Q: What does r²SCAN+rVV10 give for chalcopyrite CdSnP2 in I-42d?
A: The directionally averaged linear thermal expansion coefficient αL at 1000 K is 5.5 10⁻⁶/K and the directionally averaged linear thermal expansion coefficient αL at 1300 K is 5.6 10⁻⁶/K.